Within r2SCAN+U shifted to the HSE06 gap, NaCo2As3O10 (space group P-1) is found to have a refractive index at 51° from [001] at a wavelength of 589 nm of 1.81, an index of refraction at 38° to the b-axis for a wavelength of 589 nm of 1.83 and a refractive index at 44° from [001] at a wavelength of 589 nm of 1.85. K2C3O3N3H (space group Cmcm) was studied in r2SCAN shifted to the HSE06 gap, where its direct absorption onset at α = 1 μm⁻¹ equals 5.91 eV, its calculated excess of the optical onset over the energy gap equals 0.02 eV, its direct absorption onset at α = 10 μm⁻¹ equals 5.93 eV, its α_direct at λ = 589 nm equals 0.00 per μm and its ideal PCE at 0.5 μm absorber thickness (direct transitions only) equals 0.0 %. The Cd_Cu defect in wurtzite-stannite Cu2CdSiS4 was studied in HSE06 (remark: further charges may be stable), where its E(+1/0) - E_VBM equals 2.30 eV and its E_CBM - E(+1/0) equals 0.04 eV. Within HSE06 + spin-orbit coupling, the In0.1875Al0.8125As0.75P0.25–Al0.0625Ga0.9375As0.4375P0.5625 heterointerface, pseudomorphic on GaAs(001) is found to have a conduction-band offset (second layer minus the first layer) of 0.104 eV, a valence-band offset (first layer minus the second layer) of -0.328 eV, a calculated band gap of the first layer of 1.95 eV and a calculated band gap of the second layer of 1.73 eV.